formula & symmetry & functional & result \\
\hline
BaRh2Al3 & Cmcm & r²SCAN & cell volume V (24 atoms) 471.4 Å³; volume per atom 19.64 Å³ \\
Ca2TiGeO6 & Fm-3m & PBEsol & unit cell volume (Z = 4) 434.5 Å³; volume per atom 10.86 Å³ \\